DFT results

At the optB88-vdW level, IrO2 (P42/mnm) shows a spin moment per Ir atom of 0.00 μ_B.

According to r²SCAN+U, RuMnZnO6 (P42nm) has an absolute value of the nuclear quadrupole coupling constant of manganese of 16.5 MHz, a highest-frequency Mn NQR line of 4.60 MHz, a main component V_zz of the EFG tensor at Ru of -12.0 ×10²¹ V/m², a (V_xx − V_yy)/V_zz at the Ru site of 0.43, an absolute value of the nuclear quadrupole coupling constant of ruthenium of 134 MHz and a highest-frequency Ru NQR line of 38.9 MHz.

At the r²SCAN+rVV10 level, C6H6N4S2 (P21/c) shows a vib. free energy (50 K) of 189 meV atom⁻¹, a vib. free energy (100 K) of 188 meV atom⁻¹, a vib. free energy (200 K) of 181 meV atom⁻¹, a vib. free energy (298 K) of 171 meV atom⁻¹, a vib. free energy (600 K) of 118 meV atom⁻¹ and a vib. free energy (1000 K) of 8 meV atom⁻¹.

At the rVV10 level, Nb8TeSe3 (I4mm) shows a bulk modulus K of 70 GPa.

According to r²SCAN+rVV10, amorphous Si oxynitride with 27% N (remark: a learned potential made the glass; this method failed its lab check; its conductivities tend to be low) has an AF thermal conductivity at 300 K of 1.03 W m-1 K-1 and a heat diffusivity at 300 K of 0.569 mm²/s.

At the r2SCAN level, Al7Rh (Fm-3m) shows an intraband plasma frequency of 6.76 eV, a Fermi-surface rms average of v_F of 8.49 ×10⁵ m/s and a ρλ of 9.41 ×10⁻¹⁶ Ω m².

According to r²SCAN+rVV10, amorphous Sb13Ge9S78 (remark: a learned potential made the glass) has a material density of 2.888 g/cm3, a modulus of elasticity of 13.241 GPa, a CN_avg of 2.327, an average nearest-neighbor bond length of 2.267 angstrom and a formation energy E_f of -0.090 eV atom⁻¹.

At the r²SCAN+rVV10 with HSE06 band edges level, a trigonal Zr5Te6(10-11) contact on cubic ZnTe(110) (remark: this method failed a lab check: a barrier's change between two metals on one substrate) shows a φ_Bn of 0.652 eV and a φ_Bp of 1.38 eV.

According to r²SCAN+U, VAl2MgO6 (P1) has a bulk-to-shear modulus ratio of 1.83, a longitudinal sound velocity of 9.58 km/s, a transverse elastic wave velocity v_t of 5.38 km/s, an average sound speed v_avg of 5.99 km/s, a Θ_D of 852 K and a κ_L,min of 2.6 W m-1 K-1.

According to r2SCAN, Ga6AgLa (P4/mmm) has a stiffness matrix element C11 of 108 GPa, a stiffness matrix element C12 of 62.0 GPa, a stiffness matrix element C13 of 52.8 GPa, a stiffness matrix element C33 of 145 GPa, a stiffness matrix element C44 of 47.2 GPa and a stiffness matrix element C66 of 31.0 GPa.

According to r²SCAN+rVV10, an orthorhombic perovskite SrNbO3(100)/orthorhombic GdScO3(001) junction has a shortest interatomic distance across the interface of 2.07 angstrom and an interfacial dipole energy of 0.22 eV.

According to r2SCAN, GaAl4N5 (P21) has an enthalpy of formation of -1.43 eV atom⁻¹.

At the r²SCAN+rVV10 level, Fe2SeS (P4mm) shows an energy above the convex hull of 0.0 meV atom⁻¹, an atomisation energy per atom of 4.36 eV atom⁻¹ and a D_calc of 4.70 g/cm3.

According to r2SCAN, WO5Se (Cc) (remark: signs depend on the cell's orientation) has a r33^el of -0.02 pm/V, a r53^el of 1.78 pm/V, a r11^el of 4.54 pm/V, a r13^el of 0.67 pm/V, a r23^el of 0.10 pm/V and a r31^el of 1.41 pm/V.

At the HSE06 level, MgAuCa2 (P4/mmm) shows a density of states within about 0.2 eV of the Fermi energy of 0.641 states/eV per atom and a mean Fermi speed of 6.095 10⁵ m/s.

According to r2SCAN, K3HS2O8 (C2/c) has a calculated lowest direct bandgap of 6.46 eV.

At the r2SCAN level, IrK4O4 (C2/m) (evaluated at temperature T = 300 K) shows a median mean free path of heat-carrying phonons of 9.1 nm, a median group velocity of heat-carrying phonons of 2.1 km/s and a median phonon lifetime (heat-carrying modes) of 4.0 ps.

According to r2SCAN, Cu2RhSr2 (Immm) has an enthalpy of formation of -0.14 eV atom⁻¹.

At the r2SCAN level, GaHf2 (I4/mcm) shows a Drude plasma energy of 4.2 eV, a root mean square electron velocity on the Fermi surface of 0.38 ×10⁶ m/s, a D(E_F) including both spins of 0.89 per eV per atom, a λ_ep of 0.55, a transport electron-phonon coupling constant of 0.59 and a λ_tr-weighted median phonon energy of 12 meV.

According to a dielectric-dependent hybrid + spin-orbit coupling, Ba0.5Sr0.5ZrO3/SrZrO3 on Ba0.5Sr0.5ZrO3(001) has a VBO (Ba0.5Sr0.5ZrO3 − SrZrO3) of 0.097 eV, a calculated E_g(Ba0.5Sr0.5ZrO3) of 5.496 eV and a calculated E_g(SrZrO3) of 5.891 eV.

According to r²SCAN + spin-orbit coupling, RbTa3O12Se2 (P-3m1) has a VB spin splitting of 0.00 meV, a spin-splitting coefficient α_VB of 0.00 eV Å, a split-off gap in the conduction band of 0.42 eV, a conduction-electron spin splitting of 0.00 meV and a conduction band spin splitting parameter α_c of 0.00 eV Å.

According to r2SCAN, Pt2YSi2 (Fmmm) has an enthalpy of formation of -1.10 eV atom⁻¹.

According to r²SCAN+rVV10, a trigonal HfSe2(0001)/tetragonal AlGaAs2(112) [zincblende (110)] junction has a work of interfacial separation of 0.23 J m-2, a shortest interatomic distance across the interface of 3.55 angstrom and an interfacial dipole energy of 0.05 eV.

At the r²SCAN+rVV10 level, a disordered solid solution of SnSeTe (62.5% Te) (Pnma) shows a ΔH_mix of 10.7 meV atom⁻¹, an Ω (regular solution model) of 0.091 eV per shared site, a D_calc of 6.21 g/cm3 and a relative volume of mixing ΔV_mix/V_Vegard of 0.8 %.

According to r2SCAN, TiPaNa2S4 (P2/m) has an orbital-resolved DOS at E_F for Pa 6d (eV⁻¹ per Pa atom) of 0.082, an orbital-resolved DOS at E_F for Pa 5f (eV⁻¹ per Pa atom) of 0.052, an orbital-resolved DOS at E_F for Ti 3d (eV⁻¹ per Ti atom) of 0.15 and an orbital-resolved DOS at E_F for S 3p (eV⁻¹ per S atom) of 0.008.

According to r2SCAN, orthorhombic NiGe (Pnma) has a magnetic moment of 0.00 μB per atom.

According to r²SCAN with HSE06 band edges, a Ni_Ge center in zinc blende GeSi (remark: further charges may be stable) has a zero-phonon line energy E_ZPL for capture of an electron by the defect with charge 0 of 0.56 eV, a relaxation energy for electron capture in charge state 0 of 0.16 eV, an average vibrational quantum for electron capture by a centre of charge 0 of 32 meV, a lower bound on the Huang–Rhys factor S for electron capture in charge state 0 of 5.1, a classical ΔE_b for nonradiative electron capture at charge 0 of 0.24 eV and a vertical emission energy for radiative electron capture by the 0 state of 0.39 eV.

According to r²SCAN+SOC, Cu2Ca2AsSb (P-6m2) (+1.2% equibiaxial strain in (10-10)) has an atomic volume of 22.0 Å³ per atom.

According to a learned potential, on a structure that the potential relaxed and DFT didn't, YNa2B6C6 (P-31m) has a MLIP-relaxed volume (no DFT relaxation) of 10.84 Å³ per atom, a MLIP formation energy (MLIP-relaxed structure, no DFT relaxation) of -0.167 eV atom⁻¹ and a ΔE_MLIP vs. competing phases (MLIP-relaxed, not DFT-relaxed) of 137 meV atom⁻¹.

At the r2SCAN level, AlSr2Ge3 (Fmmm) shows a distance between the nearest aluminum and germanium atoms of 2.45 angstrom and a distance between the nearest strontium and germanium atoms of 3.29 angstrom.

At the r2SCAN level, GaMg2Ca (P4/nmm) shows a Ga 4s PDOS per atom integrated over occupied states of 1.7, an occupied Ga 4s band center relative to the Fermi level of -6.15 eV, a Ga 4p PDOS per atom integrated over occupied states of 3.6 and an occupied Ga 4p band center relative to the Fermi level of -1.77 eV.

At the r2SCAN level, K2CdSe2O6 (R-3m) shows a bulk-to-shear modulus ratio of 2.24, a longitudinal sound velocity of 4.40 km/s, a transverse elastic wave velocity v_t of 2.33 km/s, an average sound speed v_avg of 2.60 km/s, a Θ_D of 307 K and a κ_L,min of 0.79 W m-1 K-1.